## orthorhombic SnAu₃Mg₂Sr₃ (110) [Amm2], film thickness 8.2 Å
HSE06 hybrid DFT results
remark: doubtful: it includes the strain energy of another functional's geometry
surface energy per unit area: 0.73 J/m2